PbHg3STe3 (R3m) by SevenNet-0 (machine-learned potential) → unit cell volume (hexagonal axes) 880.9 Å³, number of atoms in the cell 24, volume per atom 36.70 Å³
Ag3Au4 (Immm) by r²SCAN → unit cell volume (Z = 2) 243.6 Å³
HfZrTiS6 (P312) by r²SCAN+D3(BJ) → unit cell volume 192.7 Å³, number of formula units Z 1, volume per atom 21.41 Å³
Gd5C2Cl9 (P21/c) by r²SCAN+rVV10 → unit cell volume 1628 Å³, number of formula units Z 4
MgNiH4 (I4/mcm) by r²SCAN → unit cell volume (24 atoms) 182.2 Å³, volume per atom 7.590 Å³
LuAl2GeSi (P3m1) by r²SCAN → unit cell volume (Z = 1) 97.85 Å³
Rb3O (C2/m) by optB86b-vdW → unit cell volume 733.8 Å³, number of formula units Z 4
copper dioxide (CuO2) (Cmcm) by PBE+D3(BJ) → unit cell volume (12 atoms) 116.0 Å³, volume per atom 9.665 Å³
Co5PdNi4 (P3m1) by PET-OMat-S (machine-learned potential) → unit cell volume 113.7 Å³, number of formula units Z 1, volume per atom 11.37 Å³
Cd2HgS3 (Imm2) by LDA → unit cell volume (12 atoms) 288.6 Å³, volume per atom 24.05 Å³
Ruddlesden–Popper Li2SrNb2O7 (I4/mmm) by r²SCAN+rVV10 → unit cell volume (24 atoms) 278.5 Å³
CrMn2Sn (Fm-3m) by PET-OMat-S (machine-learned potential) → unit cell volume 223.2 Å³, number of atoms in the cell 16, volume per atom 13.95 Å³